Computed values

A neutral native gold interstitial in YAu$_{2}$Al$_{3}$ (#191) (54-atom supercell) was studied in r2SCAN, where its maximum change in position of a host atom equals 0.620 Å.
Within r2SCAN, a neutral native lanthanum interstitial in La$_{3}$Pd (#63) (24-atom supercell) is found to have a maximum change in position of a host atom of 0.363 Å.
Within r2SCAN, a neutral native iodine interstitial in BeCu$_{2}$I$_{4}$ (#121) (35-atom supercell) is found to have a maximum change in position of a host atom of 1.198 Å.
Neutral boron in an interstitial position in Zr$_{4}$PN$_{2}$ (#63) (28-atom supercell) was studied in r2SCAN, where its maximum change in position of a host atom equals 0.562 Å.